Ta3SBr7 [Cm], Cl on Br's site, site 4b at 0.18 0.25 0.27, in the growth that favours it most / r²SCAN+rVV10 with HSE06 band edges / defect formation energy ΔH$_{D}$,q (q = 0, E$_{F}$ = E$_{V}$): 0.01 eV
orthorhombic CsErZnSe$_{3}$ [#63] / r²SCAN+rVV10 / cesium phonon band centre: 58 cm⁻¹ / erbium phonon band centre: 101 cm⁻¹ / zinc phonon band centre: 144 cm⁻¹ / selenium phonon band centre: 141 cm⁻¹